Formula; Space group; Method; Result
CaLaAl; R-3m, no. 166; r²SCAN; resistivity times mean free path along worst axis 470 ×10⁻¹⁶ Ω m²
NdRu2Ge2; I4/mmm, no. 139; r²SCAN; resistivity times mean free path along worst axis 20.5 ×10⁻¹⁶ Ω m²
BaZn9Al2; I41/amd, no. 141; r²SCAN; resistivity times mean free path along worst axis 20.7 ×10⁻¹⁶ Ω m²
BaZn2In2; P4/nmm, no. 129; r²SCAN; resistivity times mean free path along worst axis 19.8 ×10⁻¹⁶ Ω m²
La2Fe5C4; Fmmm, no. 69; r²SCAN; "resistivity times mean free path along worst axis 20.3 ×10⁻¹⁶ Ω m²; spin polarisation of current 2 %"
Ca2Mn2Ni15; R-3m, no. 166; r²SCAN; "resistivity times mean free path along worst axis 15.6 ×10⁻¹⁶ Ω m²; spin polarisation of current 62 %"
Ba2Pd4AgGa3; P-4m2, no. 115; r²SCAN; resistivity times mean free path along worst axis 30.6 ×10⁻¹⁶ Ω m²
CaAu11In; C2/m, no. 12; r²SCAN; resistivity times mean free path along worst axis 20.7 ×10⁻¹⁶ Ω m²
TmRuB2; Pnma; r²SCAN; resistivity times mean free path along worst axis 23.4 ×10⁻¹⁶ Ω m²
La5YP6; C2/m; r2SCAN+rVV10; resistivity times mean free path along worst axis 864 ×10⁻¹⁶ Ω m²
Ti3MoAl; Cmcm; r²SCAN; resistivity times mean free path along worst axis 19.7 ×10⁻¹⁶ Ω m²
Mn3C; P6322; r²SCAN; resistivity times mean free path along worst axis 24.9 ×10⁻¹⁶ Ω m²
Ti8CN3; C2/m, no. 12; r²SCAN; "resistivity times mean free path along worst axis 16.3 ×10⁻¹⁶ Ω m²; spin polarisation of current 12 %"
CeYbAl2O6; Imm2, no. 44; r2SCAN+U; resistivity times mean free path along worst axis 442 ×10⁻¹⁶ Ω m²
Ca3Ga2Sn4; C2/m, no. 12; r²SCAN; resistivity times mean free path along worst axis 48.7 ×10⁻¹⁶ Ω m²
Ce2RhN3; Immm, no. 71; r²SCAN; resistivity times mean free path along worst axis 463 ×10⁻¹⁶ Ω m²
PtRhTe2; R3m; r2SCAN+rVV10; resistivity times mean free path along worst axis 19.3 ×10⁻¹⁶ Ω m²
YMg2Ru; Cmcm, no. 63; r²SCAN; resistivity times mean free path along worst axis 19.4 ×10⁻¹⁶ Ω m²
La4RhPTe2; P2/m, no. 10; r2SCAN+rVV10; resistivity times mean free path along worst axis 52.5 ×10⁻¹⁶ Ω m²
FeCo6; R-3, no. 148; r²SCAN; "resistivity times mean free path along worst axis 6.65 ×10⁻¹⁶ Ω m²; spin polarisation of current 52 %"
ScPd2Au2; C2/m, no. 12; r²SCAN; resistivity times mean free path along worst axis 25.6 ×10⁻¹⁶ Ω m²
Ti2VAl2; Amm2; r²SCAN; resistivity times mean free path along worst axis 40.4 ×10⁻¹⁶ Ω m²
Fe2NiIr; I4/mmm, no. 139; r²SCAN; resistivity times mean free path along worst axis 16.4 ×10⁻¹⁶ Ω m²
Zr5ZnSn3; P63/mcm, no. 193; r²SCAN; resistivity times mean free path along worst axis 41.8 ×10⁻¹⁶ Ω m²